At the DFT (PBEsol) level, trigonal CsRbHfF6 (P3m1, trigonal) shows a volume of the conventional unit cell of 164.8 Å³ and a number of atoms in the cell of 9.
At the PBE+D3(BJ)+SOC level, rock salt silver(I) iodide shows a conventional cell volume (Z = 4) of 219.4 Å³ and a volume per atom of 27.42 Å³.
At the DFT (r2SCAN) level, Cu5In2Al3O10 (C2/m) shows a unit cell volume of 452.4 Å³, a number of formula units Z of 2 and a volume per atom of 11.31 Å³.
According to DFT (r2SCAN), tetragonal TmPt2Cu (P4/mmm, tetragonal) has a unit cell volume (Z = 1) of 64.52 Å³.
According to DFT (r2SCAN), tetragonal Ba2AgTaO5 (P4/mmm, tetragonal) has a unit cell volume (Z = 1) of 144.9 Å³.
At the LAK level, bcc chromium metal shows a unit cell volume of 23.48 Å³, a number of atoms in the cell of 2 and a volume per atom of 11.74 Å³.
According to DFT (r2SCAN), monoclinic Sc3FeSi3 (C2/m, monoclinic) has a volume of the conventional unit cell (Z = 4) of 473.2 Å³.
At the DFT (PBEsol) level, tetragonal Na2GaBO4 (I-4, tetragonal) shows a unit-cell volume (16 atoms) of 170.7 Å³.